- Tc2Al (I4/mmm): r2SCAN energy above hull 0.0 meV/atom, cohesive energy 5.83 eV/atom, states at Fermi level 0.57 per eV per atom, unenhanced Sommerfeld coefficient 4.05 mJ/(mol K²), density 8.87 g/cm³ [measured: density 8.895 g/cm³ (X-ray)]
- orthorhombic intermetallic LaYIr<sub>2</sub>Ga<sub>4</sub> (Amm2, no. 38): r2SCAN energy above hull 63 meV/atom, cohesive energy 5.00 eV/atom, states at Fermi level 0.65 per eV per atom, unenhanced Sommerfeld coefficient 12.16 mJ/(mol K²), density 9.56 g/cm³, formation energy with spin-orbit coupling -0.787 eV/atom
- Au2AgGa (Pmc21): PET-MAD, harmonic, on a structure that the potential relaxed and DFT didn't ratio of the lowest phonon gap's upper edge to its lower (1 if there is no gap) by a learned potential 1, zero-point energy by a learned potential 18.9 meV per atom, vibrational entropy at 298 K by a learned potential 183.2 J/(mol K)
- tetragonal intermetallic HfNiPtZn (I-4m2, no. 119): r2SCAN energy above hull 52 meV/atom, cohesive energy 5.24 eV/atom, states at Fermi level 0.31 per eV per atom, unenhanced Sommerfeld coefficient 2.88 mJ/(mol K²), density 13.93 g/cm³, formation energy with spin-orbit coupling -0.691 eV/atom
- hexagonal Sc<sub>10</sub>Ga<sub>3</sub>Te<sub>3</sub> (scandium gallium telluride) (P-62m, no. 189): r2SCAN energy above hull 25 meV/atom, cohesive energy 4.29 eV/atom, states at Fermi level 0.57 per eV per atom, unenhanced Sommerfeld coefficient 21.6 mJ/(mol K²), density 4.99 g/cm³, formation energy with spin-orbit coupling -0.811 eV/atom
- Zr3RhZn2 (P4/mmm): r2SCAN energy above hull 29 meV/atom, cohesive energy 4.72 eV/atom, states at Fermi level 0.46 per eV per atom, unenhanced Sommerfeld coefficient 6.48 mJ/(mol K²), density 7.76 g/cm³
- cubic V<sub>3</sub>PtN (vanadium platinum nitride) (Pm-3m, no. 221): PBEsol+DMFT electronic heat capacity coefficient γ 16.545 mJ/(mol K²)
- tetragonal MgIn<sub>2</sub>Te<sub>4</sub> (magnesium indium telluride) (I-4, no. 82): r2SCAN+rVV10 isochoric heat capacity (50 K) 83.3 J/(mol K), isochoric heat capacity (100 K) 132.3 J/(mol K), isochoric heat capacity (200 K) 161.0 J/(mol K), isochoric heat capacity (298 K) 168.0 J/(mol K), isochoric heat capacity (600 K) 172.9 J/(mol K), isochoric heat capacity (1000 K) 174.3 J/(mol K)
- trigonal Li<sub>3</sub>Ag<sub>2</sub>F<sub>4</sub> (lithium silver fluoride) (P-3m1, no. 164): r2SCAN, quasi-harmonic to first order, at constant pressure, with the electrons' part, if any heat capacity at constant pressure at 300 K by r2SCAN 207.9 J/(mol K)
- Ba2CaAlGe2 (Ibam): r2SCAN energy above hull 69 meV/atom, cohesive energy 3.50 eV/atom, states at Fermi level 0.47 per eV per atom, unenhanced Sommerfeld coefficient 6.66 mJ/(mol K²), density 4.43 g/cm³
- orthorhombic MnSe<sub>2</sub>O<sub>5</sub> (Pbcn, no. 60): r2SCAN+U isochoric heat capacity (50 K) 35.2 J/(mol K), isochoric heat capacity (100 K) 78.4 J/(mol K), isochoric heat capacity (200 K) 128.8 J/(mol K), isochoric heat capacity (298 K) 155.2 J/(mol K), isochoric heat capacity (600 K) 184.8 J/(mol K), isochoric heat capacity (1000 K) 193.6 J/(mol K)
- C2H3KS3 (P21/c): r2SCAN+rVV10 isochoric heat capacity (50 K) 51.3 J/(mol K), isochoric heat capacity (100 K) 83.7 J/(mol K), isochoric heat capacity (200 K) 113.4 J/(mol K), isochoric heat capacity (298 K) 133.2 J/(mol K), isochoric heat capacity (600 K) 169.2 J/(mol K), isochoric heat capacity (1000 K) 191.7 J/(mol K)
- RhPdSn4 (P4/mmm): r2SCAN energy above hull 0.0 meV/atom, cohesive energy 4.14 eV/atom, states at Fermi level 0.36 per eV per atom, unenhanced Sommerfeld coefficient 5.10 mJ/(mol K²), density 8.65 g/cm³, formation energy with spin-orbit coupling -0.369 eV/atom
- Ta3CrAl2C2 (P3m1): PBEsol+DMFT electronic heat capacity coefficient γ 9.072 mJ/(mol K²)
- K2Pd2US4 (C2/m, no. 12): r2SCAN energy above hull 47 meV/atom, cohesive energy 4.26 eV/atom, states at Fermi level 0.19 per eV per atom, unenhanced Sommerfeld coefficient 3.96 mJ/(mol K²), density 5.30 g/cm³, formation energy with spin-orbit coupling -1.249 eV/atom
- TiAu2Ag6 (C2/m): PBEsol+DMFT electronic heat capacity coefficient γ 12.978 mJ/(mol K²)
- Ba2Si3O8 (P21/c): r2SCAN isochoric heat capacity (50 K) 52 J/(mol K), isochoric heat capacity (100 K) 105 J/(mol K), isochoric heat capacity (200 K) 177 J/(mol K), isochoric heat capacity (298 K) 220 J/(mol K), isochoric heat capacity (600 K) 283 J/(mol K), isochoric heat capacity (1000 K) 308 J/(mol K) [measured: heat capacity 53.68 cal/(mol K) (298 K)]
- tetragonal Pd<sub>5</sub>SnSe<sub>2</sub> (palladium tin selenide) (I4/mmm, no. 139): r2SCAN+rVV10 energy above hull 31 meV/atom, cohesive energy 4.31 eV/atom, states at Fermi level 0.35 per eV per atom, unenhanced Sommerfeld coefficient 6.56 mJ/(mol K²), density 9.32 g/cm³, formation energy with spin-orbit coupling -0.416 eV/atom
- tetragonal YFeIrGe<sub>2</sub> (yttrium iron iridium germanide) (I-4m2, no. 119): r2SCAN energy above hull 80 meV/atom, cohesive energy 5.35 eV/atom, states at Fermi level 0.57 per eV per atom, unenhanced Sommerfeld coefficient 6.70 mJ/(mol K²), density 9.35 g/cm³, formation energy with spin-orbit coupling -0.615 eV/atom
- TiP-type HfAs (P63/mmc): r2SCAN energy above hull 0.0 meV/atom, cohesive energy 5.77 eV/atom, states at Fermi level 0.29 per eV per atom, unenhanced Sommerfeld coefficient 1.36 mJ/(mol K²), density 10.65 g/cm³, formation energy with spin-orbit coupling -1.152 eV/atom
- orthorhombic Ni<sub>3</sub>AsSe (Pmc2<sub>1</sub>, no. 26): r2SCAN energy above hull 49 meV/atom, cohesive energy 4.11 eV/atom, states at Fermi level 0.74 per eV per atom, unenhanced Sommerfeld coefficient 8.70 mJ/(mol K²), density 7.42 g/cm³
- hexagonal intermetallic YAuAl (P-62m, no. 189): r2SCAN energy above hull 12 meV/atom, cohesive energy 4.58 eV/atom, states at Fermi level 0.52 per eV per atom, unenhanced Sommerfeld coefficient 3.63 mJ/(mol K²), density 8.32 g/cm³, formation energy with spin-orbit coupling -0.911 eV/atom
- trigonal ThPtAs (thorium platinum arsenide) (P3m1, no. 156): r2SCAN energy above hull 0.0 meV/atom, cohesive energy 6.20 eV/atom, states at Fermi level 0.61 per eV per atom, unenhanced Sommerfeld coefficient 4.32 mJ/(mol K²), density 12.76 g/cm³, formation energy with spin-orbit coupling -1.358 eV/atom
- amorphous hafnium silicon zirconium oxide (Hf<sub>0.67</sub>Si<sub>0.27</sub>Zr<sub>0.06</sub>O<sub>2</sub>): r2SCAN+rVV10 (remark: a learned potential made the glass) vibrational entropy at 300 K 2.25 k_B per atom, zero-point energy 77.5 meV/atom
- a-TaHfAlNbO<sub>x</sub> (Ta:Hf:Al:Nb = 48:26:15:11): r2SCAN+rVV10 (remark: a learned potential made the glass) vibrational entropy at 300 K 2.37 k_B per atom, zero-point energy 73.1 meV/atom
- orthorhombic intermetallic NiPt<sub>6</sub>Zn<sub>5</sub> (Immm, no. 71): r2SCAN energy above hull 6 meV/atom, cohesive energy 4.38 eV/atom, states at Fermi level 0.33 per eV per atom, unenhanced Sommerfeld coefficient 9.4 mJ/(mol K²), density 15.39 g/cm³, formation energy with spin-orbit coupling -0.513 eV/atom
- LaYC (Pmmn): r2SCAN+rVV10 energy above hull 31 meV/atom, cohesive energy 5.72 eV/atom, states at Fermi level 0.73 per eV per atom, unenhanced Sommerfeld coefficient 5.16 mJ/(mol K²), density 5.22 g/cm³
- Au2RuMoO6 (P3, no. 143): PET-OMat, harmonic, at constant volume, on a structure that the potential relaxed and DFT didn't harmonic heat capacity at 298 K by a learned potential 198 J/(mol K)
- SrIrSn (C2/m): r2SCAN energy above hull 40 meV/atom, cohesive energy 4.62 eV/atom, states at Fermi level 0.36 per eV per atom, unenhanced Sommerfeld coefficient 2.52 mJ/(mol K²), density 8.35 g/cm³, formation energy with spin-orbit coupling -0.547 eV/atom
- KBaRu2O6 (Pmmm, no. 47): PBEsol+DMFT electronic heat capacity coefficient γ 58.83 mJ/(mol K²)
- cubic intermetallic CoCu<sub>4</sub>In (F-43m, no. 216), under biaxial strain of +0.8% in the (001) plane: PBEsol+DMFT (remark: doubtful: the result may have an error that comes from the set-up or the analysis) electronic heat capacity coefficient γ 46.422 mJ/(mol K²)
- orthorhombic intermetallic MnCo<sub>5</sub>Ni<sub>4</sub> (Pmmm, no. 47): PBEsol+DMFT electronic heat capacity coefficient γ 136.2 mJ/(mol K²)